First-principles data

hybrid DFT (HSE06) run on Ni3Zn3Al (R-3m) finished: min. optical phonon freq. at Γ (imag. as negative) = 89.77 cm⁻¹
r2SCAN+rVV10 run on BiSc3Te6 (R3m) finished: min. optical phonon freq. at Γ (imag. as negative) = 16.47 cm⁻¹